Simulation summary

crystal  symmetry  method  result
RbFe2Br7  C2  r2SCAN+rVV10  unit cell volume (Z = 2) 641.0 Å³
NaK$_{3}$Rb$_{2}$O$_{2}$Te  Pmm2  SevenNet-0 (machine-learned potential)  unit cell volume (9 atoms) 304.5 Å³; volume per atom 33.84 Å³
Co$_{2}$V$_{3}$  C2/c  PBEsol  unit cell volume 234.4 Å³; number of formula units Z 4
Ag$_{2}$SrSeTe  P3m1  PBEsol  unit cell volume (Z = 1) 129.4 Å³; volume per atom 25.87 Å³
cubic La$_{2}$O$_{3}$  Ia$\bar{3}$  PBE0  unit cell volume (Z = 16) 1462 Å³
In$_{3}$Sc$_{4}$Te  Cmmm  PBEsol  unit cell volume (Z = 2) 386.2 Å³
In3AlAs2Sb2  Cmm2  mBEEF  unit cell volume 483.6 Å³; number of formula units Z 2
AlCaCsF$_{6}$  F$\bar{4}$3m  HSE06  unit cell volume 578.2 Å³; number of atoms in the cell 36